Simulation summary

- HfTiMn2Ir2Al2 in P-4m2: r2SCAN meta-GGA average on-site plus induced spin moment μ_s per Mn 4.06 μ_B
- tetragonal LaC2(001) surface in No. 139, C-terminated, with La beneath: r2SCAN meta-GGA γ_surf 0.91 J m-2
- Ga2S3 in Imm2, +0.5% biaxial strain in the (001) plane: r2SCAN meta-GGA a-axis lattice constant 3.692 Å, unit-cell parameter b 11.18 Å, unit-cell parameter c 5.326 Å, ρ 3.559 g/cm^3, ⟨d_NN⟩ 2.250 Å, shortest S–X distance (X in the first shell) 2.204 Å; vs measured: unstrained Ga2S3 (α): density = 3.65 g/cm³
- β-Si3N4 in P63/m, C on Si's site next to C on Si's site: HSE06 hybrid DFT (remark: C_Si–C_Si(-4) may not be converged) metastable ε(3-/4-) − E_v 3.73 eV, metastable E_c − ε(3-/4-) 2.05 eV
- CaYAuSe3 in No. 63: r²SCAN shifted to the HSE06 gap index of refraction for a-polarized light (589 nm) 3.20, index of refraction for b-polarized light (589 nm) 3.15, refractive index n_c at 589 nm 3.18
- NiMoO4 in No. 14: HSE06 hybrid DFT calculated bandgap energy 4.47 eV; vs measured: NiMoO4 (C2/m): band gap = 2.0 eV
- Mg2AuAl in No. 194: r2SCAN meta-GGA ρ 6.10 g/cm^3
- Er3Cu3Sb4(211) surface in No. 220: r2SCAN meta-GGA (remark: may be polar) γ_surf 1.09 J m-2
- MgSbSe2I in No. 12: HSEsol calculated bandgap energy 1.84 eV
- Bi2WO6 in No. 41, at p = 4 GPa: DFT (PBEsol) lowest zone-centre optic mode frequency (negative when imaginary) -90.46 cm-1, relative permittivity ε_r (electronic contribution, averaged over directions) 6.650, n_∞ (orientational average) 2.579
- CuCrO4 in No. 2: r²SCAN+U+rVV10 ρ 4.04 g/cm^3, energy above the lowest-energy combination of other phases 19 meV per atom
- Y5ZrRu6 in No. 71: r2SCAN meta-GGA unscreened Drude plasma energy 6.08 eV, smallest principal Drude plasma energy ħω_p 5.79 eV, lowest plasmon energy 11.71 eV, quasi-static Q_LSPR (−ε_1/ε_2) at 633 nm 0.01, solar absorptance of an opaque sample 42 %, daylight transmittance of a 10 nm film 36 %